First-principles data

[r2SCAN+rVV10] C16H12N4O4Zn in #15: minimum carbon–hydrogen bond distance d_min = 1.08 Å, minimum carbon–oxygen bond distance d_min = 1.24 Å, minimum carbon–nitrogen bond distance d_min = 1.32 Å, nearest-neighbour C–C distance = 1.33 Å, minimum zinc–oxygen bond distance d_min = 1.97 Å
[r2SCAN+rVV10] B3ON2F in #4: calculated VBM–CBM gap = 5.35 eV
[r²SCAN] Ba3Ga2Sn2 in #71: lightness in the CIE L*a*b* color space = 74, CIE a* = -4, yellowness (b*) = 1, CIELAB chroma C* = 4
[r²SCAN] Y3RhPt2Al2Sn in #38: ħω_p = 3.72 eV, r.m.s. Fermi speed = 3.65 ×10⁵ m/s, resistivity–mean free path product (ρλ) = 15.0 ×10⁻¹⁶ Ω m², minimum plasma frequency = 2.79 eV, max. plasma freq. = 4.75 eV, figure of merit ρλ along the optimal transport axis = 9.72 ×10⁻¹⁶ Ω m²
[r2SCAN+rVV10 and r2SCAN] CdAl4Sb4S in R3m: max. longitudinal piezo coefficient e = 0.13 C/m², largest longitudinal piezoelectric modulus d = 0.8 pC/N, maximum shear piezoelectric charge constant = 1.4 pC/N, hydrostatic charge coefficient d_h (absolute value) = 2.0 pC/N, max. longitudinal piezo voltage constant g = 7.8 mV m/N, maximum k_t² = 0.1 %
[r²SCAN] Ba3W2O9 in #167, V_Ba^{0} center, barium-rich environment: defect formation enthalpy ΔH_f = 9.59 eV
[r2SCAN+rVV10] C8H7N5O2 in #2: C 2p electron count per atom (filled states) = 2.8, mean energy of the filled carbon 2p states measured from the valence band edge = -4.48 eV, H 1s electron count per atom (filled states) = 0.7, mean energy of the filled hydrogen 1s states measured from the valence band edge = -5.20 eV, O 2p electron count per atom (filled states) = 4.4, mean energy of the filled oxygen 2p states measured from the valence band edge = -3.14 eV
[r²SCAN] NaCuHfS3 in #11: energy above the ground-state hull = 0.0 meV per atom, energy of cohesion = 4.77 eV atom⁻¹, calculated density = 5.03 g/cc, energy of formation including the spin-orbit interaction = -1.400 eV atom⁻¹